DFT results

We ran r²SCAN on cubic NaReF$_6$ (space group Fm-3m, no. 225) (remark: other calculations of this phase find no net moment) and found that its magnetic moment per formula unit is 2.0 μB.